r²SCAN+rVV10 run on hexagonal AgCoO2(10-10) deposited on tetragonal BaTiO3(110) finished: work of separation = 0.839 J/m², shortest distance across = 2.02 Å, interface dipole = 1.01 eV
r²SCAN+rVV10 run on CsPHS3 [Cm, monoclinic] finished: volume = 24.9 Å³/atom
r2SCAN run on Ca2Pd5Zn5 [Pmmm, orthorhombic] (remark: metallic, and in good metals electrons carry most of the heat) finished: bulk over shear modulus = 2.45, longitudinal sound speed = 4.59 km/s, transverse sound speed = 2.36 km/s, mean sound speed = 2.64 km/s, Debye temperature = 304 K, minimum lattice thermal conductivity = 0.77 W/(m K)
r2SCAN run on CdZnO2 [Cm] finished: formation energy = -1.36 eV/atom
r²SCAN+U run on Rb3NiPu2O9 [P-3m1, trigonal] finished: site moments (Ni) = 1.65 μB
r2SCAN run on CaCu2BS4 [I-42m] finished: wavelength (dip in reflectance) = 720 nm, reflectance (dip in reflectance) = 11 %
r2SCAN run on Hf2Pd3Pt3 [Pmmm] finished: elastic constant (C44) = 125 GPa, elastic constant (C55) = 129 GPa, elastic constant (C66) = 120 GPa
r2SCAN run on chromium dinitride (CrN2) [P6_3/mmc, hexagonal] finished: theoretical least direct gap = 0.75 eV